First-principles data

When monoclinic GaN2OP in C2/m (temperature: 300, grain: 20) is calculated with Boltzmann equation in r2SCAN, the average κ_L at 300 K (BTE, r2SCAN) is 29.59 W/(m K), the minimum over directions of the lattice thermal conductivity κ_l at 300 K from r2SCAN Boltzmann transport is 20.70 W/(m K), the r2SCAN Boltzmann-transport lattice thermal conductivity anisotropy (highest/lowest direction) at 300 K is 1.95, the mean relative phonon linewidth at 300 K (BTE, r2SCAN) is 1.00 %, the relative coherence contribution to the lattice thermal conductivity at 300 K (BTE, r2SCAN) is 1.03 % and the r²SCAN κ_l,avg at T = 300 K and grain size d = 20 nm is 8.1 W/(m K).
When CdZn3Te4 in I-42m (temperature: 300) is calculated with Boltzmann equation in r2SCAN, the average κ_L at 300 K (BTE, r2SCAN) is 7.67 W/(m K), the κ_lat along the lowest-conductivity axis (T = 300 K, r²SCAN) is 7.39 W/(m K), the r2SCAN Boltzmann-transport lattice thermal conductivity anisotropy (highest/lowest direction) at 300 K is 1.06, the mean relative phonon linewidth at 300 K (BTE, r2SCAN) is 1.09 % and the relative coherence contribution to the lattice thermal conductivity at 300 K (BTE, r2SCAN) is 1.32 %.